crystal & symmetry & functional & plasma energy ħω_p [eV] & root mean square (RMS) electron velocity on the Fermi surface [×10⁵ m/s] & ρ$_{0λ}$ product [×10⁻¹⁶ Ω m²] & ω$_p$,min [eV] & max. plasma freq. [eV] & ρλ product along the best axis [×10⁻¹⁶ Ω m²] \\
\hline
Fe$_3$MnCr$_4$Zr$_4$ & Amm2 & r2SCAN & 1.94 & 1.91 & 27.1 & 1.32 & 2.30 & 19.9 \\